First-principles data

trigonal FeLi$_2$O$_8$S$_2$ (No. 147) | r2SCAN+U | volume of the unit cell: 150.5 Å³ | number of formula units Z: 1 | volume per atom: 11.58 Å³